At the DFT (r2SCAN) level, Sr₆Ce₂O₉ (strontium cerium oxide) (space group Cmcm) shows a volume of the unit cell (68 atoms) of 1159 Å³.
At the DFT-PBE level, SnSiS₄ (space group Fmm2) shows a volume of the unit cell of 1433 Å³ and a number of formula units Z of 8.
At the r2SCAN+rVV10 level, P2SeS2 (space group Cm) shows a volume of the unit cell of 260.4 Å³ and a number of formula units Z of 2.
At the DFT (r2SCAN) level, SrMg6Cu6 (space group Immm) shows a volume of the unit cell of 447.5 Å³ and a number of formula units Z of 2.
According to DFT (r2SCAN), MoBi₂ intermetallic (space group I4/mcm) has a volume of the unit cell (Z = 4) of 284.2 Å³ and a volume per atom of 23.68 Å³.
At the DFT-PBEsol level, magnesium metastannate (space group Pnma) shows a volume of the unit cell (Z = 4) of 220.8 Å³ and a volume per atom of 11.04 Å³.
At the r2SCAN+rVV10 level, Li13Sn5 (space group P-3m1) shows a volume of the unit cell (Z = 1) of 320.4 Å³.
According to DFT-PBE, Mg₂STe (space group P6̄m2) has a volume of the unit cell of 89.02 Å³ and a number of formula units Z of 1.